DFT results

1. GaBi (gallium bismide) in C2/m, #12: r2SCAN+rVV10 conventional cell volume 210.8 Å³, number of formula units Z 4